DFT results

## Ti2CN (R-3m)
DFT (r2SCAN) results
EFG asymmetry parameter η at the N site: 0.00
unsigned quadrupole coupling constant (QCC) of N: 0.087 MHz
highest-frequency N NQR line: 0.065 MHz

## Sr6PN (C2/m)
r²SCAN+rVV10 results
EFG asymmetry parameter η at the P site: 0.60
EFG asymmetry parameter η at the N site: 0.61

## CaAg3Rh4O12 (Im-3)
DFT (r2SCAN) results
EFG asymmetry parameter η at the O site: 0.13
unsigned quadrupole coupling constant (QCC) of O: 8.53 MHz
highest-frequency O NQR line: 2.55 MHz

## MnRh2Ir (#139)
DFT (r2SCAN) results
EFG asymmetry parameter η at the Mn site: 0.00
main component V_zz of the EFG tensor at Rh: 1.85 ×10²¹ V/m²
EFG asymmetry parameter η at the Rh site: 0.00

## MnRhIr2 (P4/mmm)
DFT (r2SCAN) results
EFG asymmetry parameter η at the Mn site: 0.94
unsigned quadrupole coupling constant (QCC) of Mn: 9.52 MHz
highest-frequency Mn NQR line: 2.54 MHz
EFG asymmetry parameter η at the Rh site: 0.04

## MgNiRhO4 (#74)
r²SCAN+U results
EFG asymmetry parameter η at the Rh site: 0.39

## MnPt6Sb (#123)
DFT (r2SCAN) results
EFG asymmetry parameter η at the Mn site: 0.00
unsigned quadrupole coupling constant (QCC) of Mn: 1.44 MHz
highest-frequency Mn NQR line: 0.431 MHz
main component V_zz of the EFG tensor at Sb: 2.58 ×10²¹ V/m²
EFG asymmetry parameter η at the Sb site: 0.00

## Ca2InAl (#123)
DFT (r2SCAN) results
EFG asymmetry parameter η at the Al site: 0.00
unsigned quadrupole coupling constant (QCC) of Al: 0.172 MHz
highest-frequency Al NQR line: 0.052 MHz